{"formula": "rhombohedral WSeTe", "sg": "#160", "case": "two-dimensional (2D) nanosheet, 1 layer", "xc": "PBE+D3(BJ)", "cleavage energy E_cl [J m⁻²]": 0.6}
{"formula": "4H-GaSe", "case": "two-dimensional (2D) nanosheet, 1 layer", "xc": "PBE+D3(BJ)", "cleavage energy E_cl [J m⁻²]": 0.3}
{"formula": "monoclinic ordered Hf0.4Zr0.6S2", "sg": "#12", "case": "two-dimensional (2D) nanosheet, 2 layers", "xc": "r2SCAN+D3(BJ)", "cleavage energy E_cl [J m⁻²]": 0.3}
{"formula": "trigonal PtS2", "sg": "#164", "case": "two-dimensional (2D) nanosheet, 1 layer", "xc": "optB88-vdW", "cleavage energy E_cl [J m⁻²]": 0.4}
{"formula": "tetragonal SnO", "case": "two-dimensional (2D) nanosheet, 2 layers", "xc": "LDA", "cleavage energy E_cl [J m⁻²]": 0.5}
{"formula": "rhombohedral ordered In0.5Ga0.5Se0.5Te0.5", "sg": "#160", "case": "two-dimensional (2D) nanosheet, 3 layers", "xc": "PET-OMAD-S+D3(BJ) (machine-learned potential)", "cleavage energy E_cl [J m⁻²]": 0.5}
{"formula": "InI", "sg": "Cmcm", "case": "sheet, 2 layers", "xc": "rev-vdW-DF2", "cleavage energy E_cl [J m⁻²]": 0.4}
{"formula": "rhombohedral GaS", "sg": "#160", "case": "two-dimensional (2D) nanosheet, 2 layers", "xc": "PBE+D3", "cleavage energy E_cl [J m⁻²]": 0.3}
{"formula": "trigonal TiPtSe2Te2", "sg": "#156", "case": "two-dimensional (2D) nanosheet, 1 layer", "xc": "PBE+D3(BJ)", "cleavage energy E_cl [J m⁻²]": 0.6}
{"formula": "hexagonal WS2", "sg": "#194", "case": "two-dimensional (2D) nanosheet, 1 layer", "xc": "rev-vdW-DF2", "cleavage energy E_cl [J m⁻²]": 0.4}
{"formula": "monoclinic GaTe", "case": "two-dimensional (2D) nanosheet, 2 layers", "xc": "PBE+D3(BJ)", "cleavage energy E_cl [J m⁻²]": 0.3}
{"formula": "orthorhombic ordered W0.5Mo0.5Se2", "sg": "#59", "case": "two-dimensional (2D) nanosheet, 3 layers", "xc": "MACE-MPA-0+D3(BJ) (machine-learned potential)", "cleavage energy E_cl [J m⁻²]": 0.5}
{"formula": "2H-TaS2", "sg": "#194", "case": "two-dimensional (2D) nanosheet, 2 layers", "xc": "LDA", "cleavage energy E_cl [J m⁻²]": 0.2}
{"formula": "monoclinic MoReS4", "sg": "#8", "case": "two-dimensional (2D) nanosheet, 1 layer", "xc": "PBE+D3(BJ)", "cleavage energy E_cl [J m⁻²]": 0.6}
{"formula": "monoclinic HfSSe", "sg": "#12", "case": "two-dimensional (2D) nanosheet, 5 layers", "xc": "PBE+D3(BJ)", "cleavage energy E_cl [J m⁻²]": 0.4}
{"formula": "monoclinic CuAlI4", "sg": "#12", "case": "two-dimensional (2D) nanosheet, 1 layer", "xc": "PBE+D3(BJ)", "cleavage energy E_cl [J m⁻²]": 0.3}
{"formula": "rhombohedral Sb2SeTe2", "sg": "#160", "case": "two-dimensional (2D) nanosheet, 3 layers", "xc": "PET-OMAD-S+D3(BJ) (machine-learned potential)", "cleavage energy E_cl [J m⁻²]": 0.8}
{"formula": "ε-MoO3", "case": "two-dimensional (2D) nanosheet, 2 layers", "xc": "vdW-DF-cx", "cleavage energy E_cl [J m⁻²]": 0.4}
{"formula": "monoclinic W2MoS3Se3", "sg": "#8", "case": "two-dimensional (2D) nanosheet, 2 layers", "xc": "SevenNet-0+D3(BJ) (machine-learned potential)", "cleavage energy E_cl [J m⁻²]": 0.5}
{"formula": "orthorhombic Cu2WS2Se2", "sg": "#42", "case": "two-dimensional (2D) nanosheet, 2 layers", "xc": "MACE-MPA-0+D3(BJ) (machine-learned potential)", "cleavage energy E_cl [J m⁻²]": 0.5}
{"formula": "trigonal TiPBr", "sg": "#156", "case": "two-dimensional (2D) nanosheet, 2 layers", "xc": "PET-OMat-S+D3(BJ) (machine-learned potential)", "cleavage energy E_cl [J m⁻²]": 0.5}
{"formula": "α-SnSe", "sg": "Pnma", "case": "sheet, 1 layer", "xc": "LDA", "remark": "doubtful", "cleavage energy E_cl [J m⁻²]": 0.4}
{"formula": "β-InSe", "sg": "P63/mmc", "case": "sheet, 1 layer", "xc": "PET-OMat-S+D3(BJ) (machine-learned potential)", "cleavage energy E_cl [J m⁻²]": 0.3}
{"formula": "PbSn3O4", "sg": "Pmm2", "case": "sheet, 1 layer", "xc": "PBE+D3(BJ)", "cleavage energy E_cl [J m⁻²]": 0.5}